First-principles data

Calculations on BaRuRhP2 (I-4m2) with DFT-PBEsol yield a conventional cell volume of 193.0 Å³ and a number of formula units Z of 2. Calculations on YBiSiO5 (Pbca) with DFT (r2SCAN) yield a unit cell volume of 854.4 Å³, a number of formula units Z of 8 and a volume per atom of 13.35 Å³.